1. tetragonal HoIn<sub>4</sub>Tl<sub>3</sub> (space group P4/mmm): r2SCAN E<sub>f</sub> -0.23 eV atom⁻¹